Ti$_{3}$Se$_{4}$ (#12)
functional: DFT-PBEsol
conventional cell volume (Z = 2): 262.3 Å³

CePO$_{4}$ (#11)
functional: r2SCAN+U
conventional cell volume: 156.6 Å³
number of formula units Z: 2

TiB (#62)
functional: DFT-r2SCAN
conventional cell volume (8 atoms): 85.01 Å³
volume per atom: 10.63 Å³

Ag3ScGeO5 (P-1)
functional: DFT-r2SCAN
conventional cell volume: 554.8 Å³
number of atoms in the cell: 40

PbBiInTe$_{4}$ (#119)
functional: PET-MAD-S 1.6 (machine-learned potential)
conventional cell volume (14 atoms): 498.6 Å³

TlCdF$_{3}$ (#221)
functional: DFT-HSE06
remark: doubtful: two programs disagree under PBEsol
conventional cell volume (5 atoms): 88.68 Å³
volume per atom: 17.74 Å³

Rb$_{2}$Pt (#225)
functional: MACE-MPA-0+D3(BJ) (machine-learned potential)
conventional cell volume (Z = 4): 501.5 Å³

ordered InP$_{0.8}$As$_{0.2}$ (#160)
functional: DFT-r2SCAN
conventional cell volume (hexagonal axes): 788.7 Å³
number of atoms in the cell: 30
volume per atom: 26.29 Å³

ordered In$_{0.75}$Ga$_{0.25}$Sb (#8)
functional: DFT-PBE
conventional cell volume: 557.7 Å³
number of atoms in the cell: 16

Zr$_{8}$Co$_{6}$PdPt (#10)
functional: DFT-r2SCAN
conventional cell volume: 274.5 Å³
number of atoms in the cell: 16

NbN (#225)
functional: DFT-PBE
conventional cell volume: 86.93 Å³
number of atoms in the cell: 8
volume per atom: 10.87 Å³

ScZnGa (Imm2)
functional: DFT-r2SCAN
conventional cell volume: 207.7 Å³
number of formula units Z: 4

Na$_{4}$CuAuBi$_{2}$ (#12)
functional: r2SCAN+rVV10
conventional cell volume: 406.4 Å³
number of atoms in the cell: 16
volume per atom: 25.40 Å³

L10 FePd
functional: DFT-r2SCAN
conventional cell volume: 27.41 Å³
number of atoms in the cell: 2

YbTlSSe (R3m)
functional: DFT-PBE
conventional cell volume (hexagonal axes): 313.9 Å³
number of formula units Z: 3

BaAgNiAl$_{5}$ (#44)
functional: DFT-r2SCAN
conventional cell volume (Z = 2): 311.0 Å³
volume per atom: 19.44 Å³

Ni$_{3}$Ga (#194)
functional: r2SCAN+rVV10
conventional cell volume: 87.68 Å³
number of atoms in the cell: 8

PoGa$_{2}$S$_{4}$ (#87)
functional: r2SCAN+rVV10
conventional cell volume: 332.5 Å³
number of formula units Z: 2

Cs2CdSe2O6 (R-3m)
functional: DFT-r2SCAN
conventional cell volume (hexagonal axes): 621.2 Å³
number of formula units Z: 3
volume per atom: 18.83 Å³

GePbN2O (Cm)
functional: DFT-PBEsol
conventional cell volume: 329.6 Å³
number of atoms in the cell: 20

K$_{2}$PdC$_{2}$ (#164)
functional: PET-OMat-S (machine-learned potential)
conventional cell volume (Z = 1): 123.4 Å³

Ga$_{2}$Ti$_{2}$O$_{7}$ (#14)
functional: r2SCANh
conventional cell volume (Z = 2): 273.7 Å³
volume per atom: 12.44 Å³

Mg$_{4}$PdGa$_{2}$ (#65)
functional: DFT-r2SCAN
conventional cell volume (Z = 2): 262.9 Å³

HgCrO$_{4}$ (#62)
functional: DFT-r2SCAN
conventional cell volume (Z = 4): 362.9 Å³